- tetragonal MnNa<sub>3</sub>O<sub>4</sub> (space group I-42m, tetragonal): GGA-PBEsol volume of the unit cell 217.7 Å³, number of formula units Z 2, volume per atom 13.61 Å³
- cubic CaH<sub>6</sub>Rb<sub>2</sub>Zn (space group Fm-3m, cubic): r²SCAN volume of the unit cell (Z = 4) 589.2 Å³
- tetragonal Al<sub>2</sub>Cu<sub>2</sub>Hf<sub>2</sub>IrPt (space group P-4m2, tetragonal): GGA-PBEsol volume of the unit cell 122.1 Å³, number of formula units Z 1, volume per atom 15.27 Å³
- tetragonal N<sub>2</sub>V<sub>2</sub>Zr (space group P-42<sub>1</sub>m, tetragonal): GGA-PBE volume of the unit cell (Z = 4) 226.8 Å³
- hexagonal C<sub>12</sub>InLi (space group P6/mmm, hexagonal): r²SCAN volume of the unit cell (Z = 1) 163.4 Å³
- NbV3Pt6Zn2 (space group I4mm): SevenNet-0 (machine-learned potential) volume of the unit cell (24 atoms) 361.7 Å³, volume per atom 15.07 Å³
- Hf3RhN (space group Cmcm): r²SCAN volume of the unit cell 324.4 Å³, number of atoms in the cell 20, volume per atom 16.22 Å³
- CsKSe (space group P4/nmm): HSE volume of the unit cell (6 atoms) 242.7 Å³
- orthorhombic Ge<sub>6</sub>Ni<sub>4</sub>Sc<sub>5</sub> (space group Immm, orthorhombic): r²SCAN volume of the unit cell (30 atoms) 483.9 Å³
- triclinic B<sub>2</sub>MgO<sub>5</sub>Zn (space group P-1, triclinic): r²SCAN+rVV10 volume of the unit cell 169.9 Å³, number of atoms in the cell 18
- orthorhombic Ni<sub>3</sub>Rb<sub>2</sub>S<sub>4</sub> (space group Fmmm, orthorhombic): r²SCAN volume of the unit cell (Z = 4) 803.4 Å³
- orthorhombic Ba<sub>2</sub>Cu<sub>3</sub>S<sub>5</sub> (space group Cmmm, orthorhombic): N12 volume of the unit cell (20 atoms) 464.3 Å³, volume per atom 23.22 Å³